According to DFT (r2SCAN), Ni31Si12 (P321) has an ε_2^inter(0.5 eV) of 97, an ε_2^inter(0.75 eV) of 58, an ε_2^inter(1 eV) of 41, an ε_2^inter(1.25 eV) of 31, an ε_2^inter(1.5 eV) of 25 and an ε_2^inter(2 eV) of 16.
At the DFT (r2SCAN) level, Li₆Au₅Zn (No. 12) shows an ε_2^inter(0.5 eV) of 101, an ε_2^inter(0.75 eV) of 40, an ε_2^inter(1 eV) of 32, an ε_2^inter(1.25 eV) of 22, an ε_2^inter(1.5 eV) of 15 and an ε_2^inter(2 eV) of 8.2.
According to DFT (r2SCAN), SrPt₂InGe (No. 11) has an ε_2^inter(3 eV) of 8.0 and an ε_2^inter(5 eV) of 5.9.
According to DFT (r2SCAN), Sr₃Pd₄Sn₄ (No. 12) has an ε_2^inter(3 eV) of 5.8 and an ε_2^inter(5 eV) of 5.4.